Calculations on As substituting for Si (next to 1 C) in Si3C (P-3m1) (4.17% As) with GFN1-xTB (tight binding) yield a N(E) within ~0.4 eV of E_F of 0.242 states/eV per atom.

Calculations on GaAsO₄ (gallium arsenate) (No. 20) with r2SCAN yield an elastic modulus c44 of 38.1 GPa, an elastic modulus c55 of 38.1 GPa and an elastic modulus c66 of 19.8 GPa.

With r2SCAN, we obtain for MgCuGa (P-62m) a cell volume per atom of 15 Å3/atom.

With PBEsol, we obtain for NbVN (No. 129) a cell volume per atom of 11 Å3/atom.

With r2SCAN+rVV10, we obtain for K₂TlInBr₆ (No. 146) an energy separation between the two highest valence bands of 0.70 eV.

Calculations on Mg₂Be₂Zn₃S₇ (No. 8) with MACE-MPA-0 (machine-learned potential) yield a K_0 of 70 GPa.

Calculations on AgMg₂AlS₄ (No. 121) with r2SCAN yield a strongest IR peak position of 430 1/cm, an intensity of the strongest infrared line of 983 km/mol, a combined IR intensity of all vibrational modes of 2981 km/mol and a largest ω_LO among the polar modes of 478 1/cm.

Calculations on a substitutionally disordered alloy of In₂Si₀.₂Ge₁.₈O₇ (No. 12) with r2SCAN yield a mean Si–O NN distance of 1.63 Å and a mean Ge–O NN distance of 1.75 Å.

Calculations on Hf3SiC (Cmcm) with r2SCAN yield a first-neighbor distance r(Hf–C) of 2.26 Å and a first-neighbor distance r(Hf–Si) of 2.72 Å.

Calculations on Sr2BiNiO6 (P21/c) with r2SCAN+U yield a Pugh's ratio B/G of 2.20, a speed of longitudinal sound waves of 5.36 km s⁻¹, a sound velocity v_T (shear mode) of 2.85 km s⁻¹, an average sound speed v_avg of 3.19 km s⁻¹, a Debye temperature of 404 K and a κ_min of 1.1 W m⁻¹ K⁻¹.

Calculations on Sc₂Hf₂Co₃ (No. 166) with r2SCAN yield a maximum local spin magnetic moment μ_spin within a sphere of 1.08 μB.

With HSE06, we obtain for LaAcI₄ (No. 10) a theoretical electronic band gap of 0.0 eV.

With r2SCAN, we obtain for Sr₃YAg₄ (No. 123) an Y 4d electron count per atom (filled states) of 2.2, a DOS-weighted average of E − E_F over occupied Y 4d states of -1.82 eV, an Ag 4d electron count per atom (filled states) of 9.9 and a DOS-weighted average of E − E_F over occupied Ag 4d states of -5.02 eV.

Calculations on Bi₄Ti₃O₁₂ (bismuth titanate) (No. 220) with r2SCAN yield a rigidity modulus of 31 GPa and a Young modulus of 75 GPa.

With r2SCAN, we obtain for MoSi2-type Ti₂Pd an orientation-averaged linear expansion coefficient α(300 K) of 10.3 ×10⁻⁶ K⁻¹, a direction-averaged linear thermal expansivity at room temperature from a full quasi-harmonic calculation of 11.0 ×10⁻⁶ K⁻¹, an average Gruneisen parameter at room temperature of 1.87, a thermal pressure coefficient γ_V at room temperature of 4.6 MPa/K and a volumetric expansion from zero-point vibrations relative to the static lattice of 0.40 % of volume.

Calculations on a gold self-interstitial (Auᵢ) in Au₂O(SeO₃)₂ (No. 32) with r2SCAN+rVV10 with HSE06 band edges yield a N_unpaired (q = +2) of 1, a N_unpaired (q = +1) of 0.00 and a N_unpaired (q = 0) of 1.

With r2SCAN, we obtain for Pt2O3F2 (P-1) a hydrostatic bulk modulus of 132 GPa.

Calculations on CaInGeH (No. 156) with PBEsol yield a minimum optical phonon frequency ω_min at the Γ point (imaginary modes negative) of 123.6 1/cm.

With r2SCAN, we obtain for VZnAl₂ (No. 119) a L* (CIELAB colour) of 75, an a* coordinate in CIELAB color space of -1, a CIELAB yellow-blue coordinate b* of 1 and a CIELAB chroma C* of 2.

With r2SCAN with HSE06 band edges, we obtain for a substitutional nitrogen impurity at the oxygen site (NO) in alpha-strontium metasilicate (No. 15) (Wyckoff site 8f, x = 0.11, y = 0.31, z = 0.75) (remark: further charges may be stable) a N_unpaired (q = 0) of 1 and a N_unpaired (q = -1) of 0.00.

Calculations on C10H15N3O2 (P2/c) with r2SCAN+rVV10 yield a Pugh's ratio B/G of 3.46, a speed of longitudinal sound waves of 3.60 km s⁻¹, a sound velocity v_T (shear mode) of 1.64 km s⁻¹, an average sound speed v_avg of 1.85 km s⁻¹, a Debye temperature of 273 K and a κ_min of 0.94 W m⁻¹ K⁻¹.

With HSE06 + spin-orbit coupling, we obtain for BaP₂ (No. 14) a thermopower of the undoped material at 600 K assuming DOS-proportional scattering of -890 μV/K and a thermopower of the undoped material at 900 K assuming DOS-proportional scattering of -614 μV/K.

Calculations on Ge₃₆P₇S₆Se₅₁ glass with r2SCAN+rVV10 (remark: a learned potential made the glass; this method failed its lab check; its conductivities tend to be low) yield a k_AF (T = 100 K) of 0.151 W m⁻¹ K⁻¹, a k_AF (T = 150 K) of 0.163 W m⁻¹ K⁻¹, a k_AF (T = 200 K) of 0.168 W m⁻¹ K⁻¹, a k_AF (T = 250 K) of 0.170 W m⁻¹ K⁻¹, a k_AF (T = 400 K) of 0.173 W m⁻¹ K⁻¹ and a k_AF (T = 500 K) of 0.174 W m⁻¹ K⁻¹.

Calculations on GdSF (gadolinium fluorosulfide) (No. 129) with r2SCAN yield an average electron effective mass of 0.46 m_e.